{"compound": "Ru2Pt", "space_group": "I4/mmm", "method": "r²SCAN", "C11 [GPa]": 624, "C12 [GPa]": 104, "C13 [GPa]": 201, "C33 [GPa]": 495, "C44 [GPa]": 176, "C66 [GPa]": 142}